Calculated properties

With DFT-r2SCAN, we obtain for a neutral germanium vacancy (V_Ge) in Sc2GeTe in P63/mmc, #194 (Ge-rich growth conditions) a unrelaxed formation energy of 2.64 eV and a change of net moment of 0.0 μB. With DFT-r2SCAN, we obtain for La6ZnGe2S14 in P3, #143 a distance to the next valence band of 0.01 eV. Calculations on Cs2CrCl2F4 in I4/mmm, #139 with r²SCAN+U+rVV10 yield an electron density of states mass of 11 m_e, an effective density of conduction states at 300 K of 9.6e+20 per cm³, a distance to the next conduction band of its spin of 2.16 eV, a distance to the conduction bottom of the other spin of 1.45 eV, a hole mass of 3.2 m_e and a hole density of states mass of 5.7 m_e. With DFT-r2SCAN, we obtain for NaSrSmO3 in Imm2, #44 a density of 5.51 g/cm³ and an energy above competing phases of 23 meV/atom. With DFT-r2SCAN, we obtain for TiCo4Cu in F-43m, #216 a volume of 12.0 Å³/atom. With DFT-r2SCAN, we obtain for LiScGeO4 in Pnma, #62 a mean on site force constant (Li) of 41 N/m, a mean on site force constant (Sc) of 254 N/m, a mean on site force constant (Ge) of 594 N/m and a mean on site force constant (O) of 241 N/m. Calculations on a two-dimensional structure of AgCuS6 in C2/m, #12 (N = 2 layers) with rVV10 (remark: doubtful: the cells may differ in a second way, such as a distortion that only some of them made, so their differences needn't come from the stated change) yield a cleavage energy of 0.35 J/m2. Calculations on Mg2Co6C in Fm-3m, #225 with DFT-r2SCAN yield an interband ε2 (0.5 eV) of 83, an interband ε2 (0.75 eV) of 60, an interband ε2 (1 eV) of 39, an interband ε2 (1.25 eV) of 30, an interband ε2 (1.5 eV) of 22 and an interband ε2 (2 eV) of 19. With r²SCAN+rVV10, we obtain for OsS2Br12 in C2/m (at 1.5 GPa) a net magnetic moment of 0.13 μB/atom. Calculations on Ba2Pd6ZnGe in C2/m, #12 with DFT-r2SCAN yield a unscreened plasma energy of free electrons of 2.86 eV, a least unscreened plasma energy over polarisations of 2.49 eV, a sunlight absorbed by an opaque piece of 48 %, a daylight through a 10 nm film of 25 %, a width of hyperbolic range of 0.00 eV and a mean interband ε2 from 800 to 2500 nm of 22. Calculations on Hf4GeC2Bi in P-6m2, #187 with DFT-r2SCAN yield a states at the Fermi level per eV per atom of its element (Hf 5d) of 0.50, a states at the Fermi level per eV per atom of its element (Ge 4s) of 0.027, a states at the Fermi level per eV per atom of its element (Ge 4p) of 0.39, a states at the Fermi level per eV per atom of its element (C 2p) of 0.069, a states at the Fermi level per eV per atom of its element (Bi 6s) of 0.045 and a states at the Fermi level per eV per atom of its element (Bi 6p) of 0.40. Calculations on a sulfur vacancy (V_S) in KPt2S3 in R-3m, #166 (growth conditions giving the lowest defect formation energy) with r²SCAN with HSE06 band edges yield a formation energy with Fermi level at valence band top (charge +2) of 1.13 eV, a formation energy with Fermi level at valence band top (charge +1) of 1.35 eV, a formation energy with Fermi level at valence band top (charge 0) of 1.87 eV, a formation energy with Fermi level at valence band top (charge -1) of 3.73 eV and a formation energy with Fermi level at valence band top (charge -2) of 5.93 eV. With r²SCAN+rVV10, we obtain for Mg (10-11) on ZrH2 (101), fit 2 a work of separation of 1.64 J/m², a shortest distance across of 2.02 Å and a contact potential of 0.0831 eV. Calculations on CaAu5/GaN (0001) with r²SCAN with HSE06 band edges (remark: this method failed its lab check) yield an electron barrier of 1.23 eV and a hole barrier of 1.92 eV. Calculations on Ba3Ni2Zn in Pnma, #62 with DFT-r2SCAN yield a plasma frequency of 1.39 eV, a rms Fermi velocity of 1.96 ×10⁵ m/s, a resistivity times mean free path of 54.1 ×10⁻¹⁶ Ω m², a lowest plasma frequency of 1.20 eV, a highest plasma frequency of 1.69 eV and a resistivity times mean free path along best axis of 39.1 ×10⁻¹⁶ Ω m². Calculations on C7H13BF3N in P21/m, #11 with r²SCAN+rVV10 yield an energy above hull of 90 meV/atom, a cohesive energy of 4.56 eV/atom and a density of 1.56 g/cm³.